Formula, Space group, Case, Functional, "Refractive index at 589 nm, if that lies below the direct gap with spin-orbit coupling", "Birefringence at 589 nm, if that lies below the direct gap with spin-orbit coupling"
monoclinic Ag2Mo2O7, "P2_1/c, monoclinic", "gap: HSE06, wavelength: 589, thickness: 500", "r²SCAN with spin-orbit coupling, by independent particles and with the shift to HSE06's gap, at 589 nm", 2.49, 0.046
AlWO4, "C2/m, monoclinic", "gap: HSE06, wavelength: 589, thickness: 500", "r²SCAN with spin-orbit coupling, by independent particles and with the shift to HSE06's gap, at 589 nm", 2.43, 0.542